Compound; Symmetry; Method; Result
Al5CuHf; P4/mmm; LDA; unit-cell volume (7 atoms) 111.3 Å³
PtTi3Si4; Pm; PBEsol; "unit-cell volume 116.3 Å³; number of atoms in the cell 8"
AuAg3Y4Te2; Imm2; HSE06; "unit-cell volume (Z = 2) 534.7 Å³; volume per atom 26.74 Å³"
In5As4Sb; R3m; r²SCAN0; "unit-cell volume (hexagonal axes) 873.2 Å³; number of formula units Z 3"
Ti2ZrSrBa2O9; Cmmm; vdW-DF; "unit-cell volume 417.8 Å³; number of formula units Z 2; volume per atom 13.93 Å³"
Ta2SrK2O7; I4/mmm; r2SCAN; "unit-cell volume 344.7 Å³; number of formula units Z 2; volume per atom 14.36 Å³"
Tl2TeO4; I4/mmm; LDA; "unit-cell volume 213.3 Å³; number of formula units Z 2; volume per atom 15.23 Å³"
CuAl; P4/mmm; LDA; "unit-cell volume 25.29 Å³; number of atoms in the cell 2; volume per atom 12.64 Å³"